| Formula | Symmetry | Method | Unit cell volume [Å³] | Number of formula units Z |
|---|---|---|---|---|
| CaTaNO2 | P4mm | DFT-HSE06 | 66.83 | 1 |